Simulation summary

| compound | space group | case | theory | cubic anharmonic force as a percentage of the harmonic force at classical thermal displacements | Γ_4ph as a percentage of Γ_total for heat-carrying phonons | percentage contribution of tunneling to thermal conductivity |
|---|---|---|---|---|---|---|
| Na4Ga3Ge3O12Br | P-43n | at 600 K | DFT (r2SCAN) | 24 | 22 | 30 |
| DyAl3(BO3)4 | R32 | at 300 K | DFT (r2SCAN) | 11 | 6 | 6 |
| bismuth aluminum chromium oxide BiAlCrO₆ | P4₂nm | at T = 300 K | DFT (r2SCAN) | 13 | 3 | 5 |
| MnSbSe₄ | C2/m | at T = 300 K | r²SCAN+rVV10 | 20 | 6 | 1 |
| lithium praseodymium oxide LiPrO₂ | P2₁/c | at T = 300 K | DFT (r2SCAN) | 15 | 12 | 20 |
| manganese titanium oxide MnTi₂O₅ | Cmcm | at T = 300 K | r²SCAN+U | 14 | 9 | 11 |
| F₅OV₃ | C2/m | at T = 300 K | r²SCAN+U | 19 | 9 | 6 |
| Ag3CuIn4Te8 | P-4 | at 300 K | r²SCAN+rVV10 | 24 | 25 | 7 |
| barium palladium platinum oxide BaPdPtO₆ | P312 | at T = 300 K | DFT (r2SCAN) | 14 | 7 | 2 |
| K6MnSe4 | P63mc | at 300 K | r²SCAN+rVV10 | 26 | 9 | 19 |
| lanthanum silver tin selenide La₃AgSnSe₇ | P6₃ | at T = 600 K | r²SCAN+rVV10 | 27 | 13 | 30 |
| Na₄NiO₆Te | P-1 | at T = 300 K | r²SCAN+U | 16 | 9 | 15 |